Q: What does r²SCAN give for KNaNbOF$_5$ (space group Pna2$_1$, orthorhombic) (remark: signs depend on the cell's orientation)?
A: The e$_{15}$ component of the piezoelectric stress tensor is 0.09 C/m2, the e$_{24}$ component of the piezoelectric stress tensor is 0.05 C/m2, the e$_{31}$ component of the piezoelectric stress tensor is 0.16 C/m2, the e$_{32}$ component of the piezoelectric stress tensor is 0.03 C/m2 and the e$_{33}$ component of the piezoelectric stress tensor is 0.08 C/m2.

Q: What does r2SCAN+U give for NiP$_2$O$_7$ (space group C2, monoclinic)?
A: The electron DOS effective mass is 22 m_e, the conduction-band effective DOS at 300 K is 2.6e+21 cm^-3, the energy difference from the first conduction band to the next with the same spin is 0.03 eV, the effective mass (holes) is 5.4 m_e, the valence-band density-of-states effective mass is 6.6 m_e and the effective valence band density of states (300 K) is 4.2e+20 cm^-3.